Simulation summary

r2SCAN+rVV10 gives MgCl2·6H2O (C2/m) a me* along b of 0.47 m_0 and an electron mass transverse to that direction of 0.46 m_0.
r2SCAN shifted to the HSE06 gap predicts that KHg2InF8 (P-1) has a refractive index extrapolated to infinite wavelength of 1.61, a high-frequency dielectric constant ε∞ of 2.60, a refractive index at 589 nm of 1.63, a static electronic birefringence of 0.073, an optical anisotropy Δn (589 nm) of 0.078 and a νd of 42.
r2SCAN+rVV10 gives P3121 BeF2(10-10) on R-3c InBO3(10-14) a work of interfacial separation of 1.26 J/m2, a shortest interfacial contact distance of 1.58 Å and an interface dipole Δ of 1.14 eV.
r2SCAN gives Na3NbS2Se2 (Cmm2) a V/N of 42.8 Å3/atom.